First-principles data

formula & symmetry & system & method & remark & result & experiment \\
\hline
cubic LiTaCoAl & F$\bar{4}$3m & - & DFT (PBEsol) & - & lowest optical phonon at the zone centre (negative if imaginary) 220.9 cm⁻¹ & - \\
PbHg2TeSSe & #4 & cell parameters taken from CdHg2TeSSe & DFT (PBEsol) & - & lowest optical phonon at the zone centre (negative if imaginary) 18.14 cm⁻¹ & - \\
monoclinic LiLuF$_{4}$ (LLF) & P2/c & - & DFT (PBEsol) & - & lowest optical phonon at the zone centre (negative if imaginary) 96.66 cm⁻¹ & - \\
rhombohedral Sr$_{2}$PtCo$_{3}$ & R$\bar{3}$m & - & MACE-MPA-0 (machine-learned potential) & - & lowest optical phonon at the zone centre (negative if imaginary) 46.25 cm⁻¹ & - \\
hexagonal Li$_{2}$Ba$_{2}$BiAs & P$\bar{6}$m2 & - & PET-OMat-S+D3(BJ) (machine-learned potential) & - & lowest optical phonon at the zone centre (negative if imaginary) 61.35 cm⁻¹; mean lattice thermal conductivity at 300 K 1.342 W/(m K); lattice thermal conductivity across the c axis at 300 K 1.442 W/(m K); lattice thermal conductivity along the c axis at 300 K 1.144 W/(m K); mean lattice thermal conductivity at 300 K with a single isotope of each element 1.364 W/(m K) & - \\
orthorhombic CsRb$_{2}$MgI$_{5}$ & Immm & - & PET-OMat-S (machine-learned potential) & - & lowest optical phonon at the zone centre (negative if imaginary) 20.65 cm⁻¹ & - \\
trigonal SrAl$_{2}$C$_{2}$ & P$\bar{3}$m1 & (0001) biaxial strain, ε = -1% & DFT (PBEsol) & - & lowest optical phonon at the zone centre (negative if imaginary) 143.1 cm⁻¹; mean lattice thermal conductivity at 300 K 21.21 W/(m K); lattice thermal conductivity across the c axis at 300 K 24.99 W/(m K); lattice thermal conductivity along the c axis at 300 K 13.65 W/(m K); mean lattice thermal conductivity at 300 K with a single isotope of each element 21.37 W/(m K) & - \\
Sn4Te4SeS & P2/m & - & DFT-LDA & - & lowest optical phonon at the zone centre (negative if imaginary) 43.72 cm⁻¹ & - \\
monoclinic ordered Hg$_{0.5}$Mg$_{0.5}$Se & Cm & pressurized to 4 GPa & DFT (r2SCAN) & - & lowest optical phonon at the zone centre (negative if imaginary) 11.68 cm⁻¹ & - \\
tetragonal Tl$_{2}$PBi & I$\bar{4}$2d & - & PET-OMAD-S (machine-learned potential) & metallic, and in good metals electrons carry most of the heat; the lattice part leaves out scattering by electrons, so may be too high & lowest optical phonon at the zone centre (negative if imaginary) 17.58 cm⁻¹; mean lattice thermal conductivity at 300 K 0.519 W/(m K); lattice thermal conductivity across the c axis at 300 K 0.548 W/(m K); lattice thermal conductivity along the c axis at 300 K 0.460 W/(m K); mean lattice thermal conductivity at 300 K with a single isotope of each element 0.519 W/(m K) & - \\
rhombohedral Mg$_{2}$BiSbO$_{6}$ & R$\bar{3}$ & - & r2SCAN+D3(BJ) & - & lowest optical phonon at the zone centre (negative if imaginary) 102.5 cm⁻¹; mean electronic relative permittivity 4.145; long-wavelength refractive index (mean over directions) 2.036; birefringence (extraordinary less ordinary index) 0.182 & - \\
cubic Mg$_{6}$ZrO$_{8}$ & Fm$\bar{3}$m & - & DFT (r2SCAN) & - & lowest optical phonon at the zone centre (negative if imaginary) 157.1 cm⁻¹; mean lattice thermal conductivity at 300 K 9.205 W/(m K); mean lattice thermal conductivity at 300 K with a single isotope of each element 9.326 W/(m K) & - \\
rhombohedral bismuth ferrite & - & biaxially strained by +2% in the (10$\bar{1}$0) plane, cell otherwise fixed & PET-OMat-S (machine-learned potential) & - & lowest optical phonon at the zone centre (negative if imaginary) 73.65 cm⁻¹ & - \\
KAsF4 & C2 & -0.75% biaxial strain in the (001) plane & DFT (r2SCAN) & - & lowest optical phonon at the zone centre (negative if imaginary) 92.02 cm⁻¹; mean electronic relative permittivity 2.151; long-wavelength refractive index (mean over directions) 1.467 & - \\
tetragonal AlGaSe$_{5}$ & I$\bar{4}$ & pressurized to 1 GPa & r2SCAN+D3(BJ)-ATM & - & lowest optical phonon at the zone centre (negative if imaginary) 93.90 cm⁻¹; mean electronic relative permittivity 9.386; long-wavelength refractive index (mean over directions) 3.064; birefringence (extraordinary less ordinary index) -0.702 & - \\
delafossite ScCuO$_{2}$ & R$\bar{3}$m & (11$\bar{2}$0) biaxial strain, ε = +1.5% & vdW-DF3-opt1 & - & lowest optical phonon at the zone centre (negative if imaginary) 135.1 cm⁻¹ & - \\
monoclinic hafnia & P2$_{1}$/c & - & DFT (PBEsol) & - & lowest optical phonon at the zone centre (negative if imaginary) 116.0 cm⁻¹; mean lattice thermal conductivity at 300 K 12.31 W/(m K); mean lattice thermal conductivity at 300 K with a single isotope of each element 12.36 W/(m K) & thermal conductivity 1.14 W/(m K) (monoclinic) \\
monoclinic MnVCo$_{6}$Ga$_{4}$ & C2/m & - & DFT (PBEsol) & - & lowest optical phonon at the zone centre (negative if imaginary) 105.4 cm⁻¹ & - \\
hexagonal HfZrCS & P6$_{3}$mc & - & PET-MAD-S 1.6 (machine-learned potential) & - & lowest optical phonon at the zone centre (negative if imaginary) 76.65 cm⁻¹ & - \\
monoclinic KInAs & C2/m & - & MACE-MPA-0 (machine-learned potential) & - & lowest optical phonon at the zone centre (negative if imaginary) 66.46 cm⁻¹ & - \\
cubic GaNbO$_{4}$ (gallium niobate) & F$\bar{4}$3m & - & DFT (PBEsol) & - & lowest optical phonon at the zone centre (negative if imaginary) 27.22 cm⁻¹; mean electronic relative permittivity 2.460; long-wavelength refractive index (mean over directions) 1.568; birefringence (extraordinary less ordinary index) 0.000 & - \\
orthorhombic BaSrSnO$_{4}$ & Cmcm & - & DFT (r2SCAN) & - & lowest optical phonon at the zone centre (negative if imaginary) -52.60 cm⁻¹ & - \\
trigonal NaLiMgSe$_{2}$ & P3m1 & - & DFT (PBEsol) & - & lowest optical phonon at the zone centre (negative if imaginary) 81.36 cm⁻¹; mean lattice thermal conductivity at 300 K 2.557 W/(m K); lattice thermal conductivity across the c axis at 300 K 3.095 W/(m K); lattice thermal conductivity along the c axis at 300 K 1.482 W/(m K); mean lattice thermal conductivity at 300 K with a single isotope of each element 2.592 W/(m K) & - \\
tetragonal Cu$_{2}$InGaTe$_{4}$ & I$\bar{4}$ & (110) biaxial strain, ε = +0.75% & DFT (r2SCAN) & - & lowest optical phonon at the zone centre (negative if imaginary) 55.41 cm⁻¹ & - \\